First-principles data

Task: estimate the DFT-r2SCAN result for TaVPd (P4mm).
Answer: unit cell volume (6 atoms) 92.72 Å³ and volume per atom 15.45 Å³

Q: What does r2SCANh give for Ra₃Si₂Te₂ (P2/c)?
A: The unit cell volume is 1243 Å³ and the number of formula units Z is 4.

Task: estimate the r2SCAN+D3(BJ) result for Al₂PAs (R3m).
Answer: unit cell volume (hexagonal axes) 256.3 Å³ and number of atoms in the cell 12

Q: What does GFN1-xTB (tight binding) give for Al5P4Sb (R3m)?
A: The unit cell volume (hexagonal axes) is 661.2 Å³ and the number of formula units Z is 3.

Q: What does BLYP give for Mg₃Al₂Se₆ (R3)?
A: The unit cell volume (hexagonal axes, 33 atoms) is 939.6 Å³.

Q: What does DFT-r2SCAN give for KTb(CO3)2 (C2/c)?
A: The unit cell volume (40 atoms) is 523.6 Å³ and the volume per atom is 13.09 Å³.

Q: What does DFT-PBE give for ZrPd₂Zn (Fm-3m)?
A: The unit cell volume is 266.9 Å³ and the number of formula units Z is 4.

Q: What does PET-MAD-S 1.6 (machine-learned potential) give for Li₂TaNbO₆ (R3)?
A: The unit cell volume (hexagonal axes) is 315.0 Å³ and the number of formula units Z is 3.

Q: What does rev-vdW-DF2 give for Ti3As2Te2 (R-3m)?
A: The unit cell volume (hexagonal axes) is 445.2 Å³ and the number of formula units Z is 3.

Q: What does DFT-PBE give for CaSc₂SnO₆ (P-1)?
A: The unit cell volume is 263.0 Å³ and the number of atoms in the cell is 20.

Task: estimate the DFT-r2SCAN result for CaLa₂Cu₂Zn₂Si₄ (Immm).
Answer: unit cell volume (22 atoms) 432.5 Å³ and volume per atom 19.66 Å³

Q: What does DFT-PBEsol give for Ga₃Al₃P₄As₂ (Pmm2)?
A: The unit cell volume (12 atoms) is 253.0 Å³.

Task: estimate the DFT-PBEsol result for CuZnGaSe3 (Cc).
Answer: unit cell volume 524.4 Å³, number of atoms in the cell 24 and volume per atom 21.85 Å³

Q: What does GFN1-xTB (tight binding) give for SnGe (C2/m)?
A: The unit cell volume is 451.2 Å³ and the number of formula units Z is 8.

Task: estimate the DFT-r2SCAN result for ZrNiB₂ (Cmcm).
Answer: unit cell volume 164.8 Å³ and number of atoms in the cell 16

Q: What does r2SCAN+rVV10 give for RbHoGeS₃ (P2₁/m)?
A: The unit cell volume is 327.8 Å³ and the number of formula units Z is 2.

Q: What does DFT-PBEsol give for Al₃GaSb₄ (P-43m)?
A: The unit cell volume (8 atoms) is 232.2 Å³.

Task: estimate the DFT (LDA) result for Ge2Ga2S5 (P-3m1).
Answer: unit cell volume 163.6 Å³ and number of atoms in the cell 9

Task: estimate the r2SCAN+U+rVV10 result for Ti₄VO₈ (P1).
Answer: unit cell volume 147.3 Å³, number of atoms in the cell 13 and volume per atom 11.33 Å³

Task: estimate the vdW-DF result for CaNb₂O₆ (C2/m).
Answer: unit cell volume (18 atoms) 261.7 Å³

Q: What does SevenNet-l3i5 (machine-learned potential) give for ScV₂ (P6/mmm)?
A: The unit cell volume is 49.99 Å³ and the number of atoms in the cell is 3.

Task: estimate the optB86b-vdW result for NbPt2 (Fd-3m).
Answer: unit cell volume 397.2 Å³ and number of formula units Z 8

Q: What does r2SCAN+rVV10 give for Ca3SnGe5P6 (Cm)?
A: The unit cell volume is 634.0 Å³, the number of formula units Z is 2 and the volume per atom is 21.13 Å³.

Q: What does DFT-PBE give for YTaO₄ (P-4m2)?
A: The unit cell volume is 69.78 Å³ and the number of atoms in the cell is 6.

Q: What does vdW-DF give for W₂SSe₃ (P3m1)?
A: The unit cell volume is 133.2 Å³, the number of atoms in the cell is 6 and the volume per atom is 22.20 Å³.

Task: estimate the Hartree-Fock result for CaWO₄ (I4₁/a).
Answer: unit cell volume (24 atoms) 329.5 Å³

Q: What does r2SCAN+rVV10 give for TlBi₃ (R-3m)?
A: The unit cell volume (hexagonal axes) is 393.8 Å³ and the number of atoms in the cell is 12.

Task: estimate the DFT-PBEsol result for orthorhombic InS.
Answer: unit cell volume 184.8 Å³ and number of atoms in the cell 8

Q: What does DFT (LDA) give for Rb₂LiAlF₆ (Fm-3m)?
A: The unit cell volume is 492.3 Å³ and the number of formula units Z is 4.

Q: What does PET-OMat-S (machine-learned potential) give for beta-cristobalite-type GeO₂ (I-42d)?
A: The unit cell volume is 200.6 Å³ and the number of atoms in the cell is 12.

Task: estimate the DFT-PBE result for Nb₂O₅ (Pbam).
Answer: unit cell volume 246.7 Å³ and number of formula units Z 2

Task: estimate the DFT-PBE result for Sn₃Ge (Cc).
Answer: unit cell volume 491.4 Å³ and number of formula units Z 4